Calculated properties

Nb2MoGa2 in P4/mbm was studied in PBEsol+DMFT, where its electronic specific-heat coefficient γ equals 5.325 mJ/(mol K²).
Al<sub>6</sub>CoCu<sub>4</sub>Fe in Amm2, #38 was studied in PBEsol+DMFT, where its electronic specific-heat coefficient γ equals 18.54 mJ/(mol K²).
Within r2SCAN, PtSn is found to have a reaction volume change ΔV/V<sub>0</sub> (elements → compound) of -5.33 %, a heat of formation (ΔH<sub>form</sub>) of -129.2 kJ/mol and a reaction energy for formation from competing phases of -24 kJ/mol.
Sr2Ni2GeSi in P4mm was studied in PBEsol+DMFT, where its electronic specific-heat coefficient γ equals 10.716 mJ/(mol K²).